Calculated properties

When Ca1 H5 Mg1 Rh1 (space group Imm2) is calculated with r2SCAN, the formation energy is -0.51 eV/atom.
We ran PBE on Li7Mg (space group P-6m2) and found that its density of states within about 0.4 eV of the Fermi level is 0.453 states/eV per atom, its highest zone-centre vibration of the computed cell is 347.9 cm⁻¹ and its energy of mixing from Mg and Li in the P63/mmc structure is -15.59 meV/atom.
When Al1 Se2 Tl1 (space group I4/mcm) is calculated with HSE06+D3, the calculated band gap is 0.85 eV.
When YGaI (space group P-3m1) is calculated with r2SCAN+rVV10, the width of the hyperbolic range of photon energy is 0.00 eV, the chroma C* is 11, the lightness L* is 71, the redness a* is 2, the yellowness b* is 10 and the share of sunlight that a flat surface absorbs is 62 %.
When Cu3 Na1 O2 (space group Ibam) is calculated with PBE, the density is 5.12 g/cm³, the energy above competing phases is 31 meV/atom and the cohesive energy is 3.65 eV/atom.
When Al2 Ge2 H4 O9 (space group P1) is calculated with r2SCAN+rVV10, the volume is 10.1 Å³/atom.
When Cs2BiGaBr6 (space group Fm-3m) is calculated with rev-vdW-DF2, the density is 4.47 g/cm³ and the energy above competing phases is 33 meV/atom.
We ran r2SCAN on KNaZn2Sb2 (space group P-3m1) and found that its formation energy is -0.48 eV/atom.